* K₃NaPu₂O₆ (#12): r²SCAN shifted to the HSE06 gap n(0) 1.89, electronic part of the relative permittivity (εel) 3.58, 589 nm refractive index 1.96, optical birefringence (λ → ∞) 0.196, 589 nm birefringence 0.268, Abbe number 13
* VCl2F2 (P2/c): r²SCAN+U+rVV10 shifted to the HSE06 gap n(0) 1.97, electronic part of the relative permittivity (εel) 3.90, 589 nm refractive index 2.28, optical birefringence (λ → ∞) 0.450, 589 nm birefringence 0.767, absorption threshold for vertical transitions at α = 1 μm⁻¹ 2.10 eV
* anti-Ruddlesden–Popper Ca4As2O (I4/mmm): r²SCAN shifted to the HSE06 gap n(0) 2.60, electronic part of the relative permittivity (εel) 6.74, 589 nm refractive index 2.97, optical birefringence (λ → ∞) 0.082, 589 nm birefringence 0.259, absorption threshold for vertical transitions at α = 1 μm⁻¹ 2.21 eV
* RbNiRuBr₆ (#149): r²SCAN+U+rVV10 shifted to the HSE06 gap n(0) 1.98, electronic part of the relative permittivity (εel) 3.91, 589 nm refractive index 2.13, optical birefringence (λ → ∞) 0.124, 589 nm birefringence 0.263, absorption threshold for vertical transitions at α = 1 μm⁻¹ 2.06 eV
* SrCeGe2O7 (C2): r²SCAN shifted to the HSE06 gap n(0) 1.82, electronic part of the relative permittivity (εel) 3.33, 589 nm refractive index 1.87, optical birefringence (λ → ∞) 0.040, 589 nm birefringence 0.043, Abbe number 26
* V₃Mo(PO₄)₆ (#1): r²SCAN+U shifted to the HSE06 gap n(0) 2.39, electronic part of the relative permittivity (εel) 5.72, 589 nm refractive index 2.59, optical birefringence (λ → ∞) 0.098, 589 nm birefringence 0.196, absorption threshold for vertical transitions at α = 1 μm⁻¹ 0.80 eV
* AgNbS₄ (#1): r²SCAN shifted to the HSE06 gap n(0) 2.75, electronic part of the relative permittivity (εel) 7.55, 589 nm refractive index 3.47, optical birefringence (λ → ∞) 0.385, 589 nm birefringence 1.246, absorption threshold for vertical transitions at α = 1 μm⁻¹ 2.00 eV
* La3AgGeSe7 (P63): r²SCAN+rVV10 shifted to the HSE06 gap n(0) 2.77, electronic part of the relative permittivity (εel) 7.67, 589 nm refractive index 3.04, optical birefringence (λ → ∞) 0.029, 589 nm birefringence 0.039, absorption threshold for vertical transitions at α = 1 μm⁻¹ 2.62 eV
* BeB2C2 (Pmmn): r²SCAN shifted to the HSE06 gap n(0) 2.72, electronic part of the relative permittivity (εel) 7.42, 589 nm refractive index 3.23, optical birefringence (λ → ∞) 0.448, 589 nm birefringence 1.008, absorption threshold for vertical transitions at α = 1 μm⁻¹ 2.00 eV
* AcCuOsO₆ (#1): r²SCAN shifted to the HSE06 gap n(0) 2.81, electronic part of the relative permittivity (εel) 7.88, 589 nm refractive index 2.64, optical birefringence (λ → ∞) 0.581, 589 nm birefringence 1.177, absorption threshold for vertical transitions at α = 1 μm⁻¹ 1.28 eV
* C₁₁H₁₁BrO₂S (#9): r²SCAN+rVV10 shifted to the HSE06 gap n(0) 1.79, electronic part of the relative permittivity (εel) 3.21, 589 nm refractive index 1.84, optical birefringence (λ → ∞) 0.075, 589 nm birefringence 0.081, Abbe number 22
* RbInH₂ (#62): r²SCAN shifted to the HSE06 gap n(0) 2.33, electronic part of the relative permittivity (εel) 5.41, optical birefringence (λ → ∞) 0.859, 589 nm birefringence 4.372, absorption threshold for vertical transitions at α = 1 μm⁻¹ 2.01 eV, theoretical absorption edge offset above Eg 0.01 eV
* ZnInF₅ (#15): r²SCAN shifted to the HSE06 gap n(0) 1.47, electronic part of the relative permittivity (εel) 2.16, 589 nm refractive index 1.48, optical birefringence (λ → ∞) 0.023, 589 nm birefringence 0.024, Abbe number 73
* CsBaNbO4 (P21/m): r²SCAN+rVV10 shifted to the HSE06 gap n(0) 1.75, electronic part of the relative permittivity (εel) 3.06, 589 nm refractive index 1.77, optical birefringence (λ → ∞) 0.061, 589 nm birefringence 0.065, Abbe number 42
* Tl₂TeS₃ (#62): r²SCAN+rVV10 shifted to the HSE06 gap n(0) 3.04, electronic part of the relative permittivity (εel) 9.25, 589 nm refractive index 3.73, optical birefringence (λ → ∞) 0.292, 589 nm birefringence 0.466, absorption threshold for vertical transitions at α = 1 μm⁻¹ 1.96 eV
* C₁₄H₁₆N₂O₆Zn (#2): r²SCAN+rVV10 shifted to the HSE06 gap n(0) 1.70, electronic part of the relative permittivity (εel) 2.89, 589 nm refractive index 1.73, optical birefringence (λ → ∞) 0.358, 589 nm birefringence 0.394, Abbe number 30